Computed values

| Formula | Symmetry | Functional | Result |
|---|---|---|---|
| LaMgNiSn2 | P4/nmm | DFT (r2SCAN) | formation energy relative to the convex hull 0.0 meV atom⁻¹; cohesive energy Ec 3.99 eV atom⁻¹; N(EF) 0.37 per eV per atom; γ_band 4.40 mJ/(mol K²); density ρ 6.59 g/cm3; formation enthalpy with spin-orbit coupling -0.630 eV atom⁻¹ |
| Rb3AgMn2Cl9 | P-3m1 | r2SCAN+U+rVV10 | formation energy relative to the convex hull 2 meV atom⁻¹; N(EF) 0.13 per eV per atom; γ_band 4.8 mJ/(mol K²); density ρ 3.46 g/cm3 |
| La2Pd3CuZn4 | P-4m2 | DFT (r2SCAN) | formation energy relative to the convex hull 43 meV atom⁻¹; cohesive energy Ec 3.56 eV atom⁻¹; N(EF) 0.54 per eV per atom; γ_band 12.8 mJ/(mol K²); density ρ 8.00 g/cm3 |
| Sc2Mg3Zr2 | Cmmm | DFT (r2SCAN) | formation energy relative to the convex hull 94 meV atom⁻¹; cohesive energy Ec 3.47 eV atom⁻¹; N(EF) 0.72 per eV per atom; γ_band 11.83 mJ/(mol K²); density ρ 3.48 g/cm3 |